First-principles data

formula  symmetry  theory  unit cell volume (Z = 1) [Å³]
Hf6MnAsP  P-6, #174  PBEsol  161.2